| formula | space group | functional | lattice thermal conductivity in its best direction at 300 K by the Boltzmann equation in r2SCAN [W/(m K)] |
|---|---|---|---|
| monoclinic PbGeTe<sub>2</sub> | Pm, monoclinic | r2SCAN+rVV10 | 2.25 |